When orthorhombic Sc6IrCo5 (Cmmm, orthorhombic) (+4.5% uniaxial deformation along [001]) is calculated with DFT-PBEsol, the distance from Sc to its farthest first-shell neighbor is 3.298 angstrom and the mean strain normal to the load axis is -1.550 %.